[r²SCAN] rubidium lead triiodide (RbPbI3) in R-3c: volume = 48 Å³ per atom
[PBEsol] EuPd5 in P6/mmm: volume = 18 Å³ per atom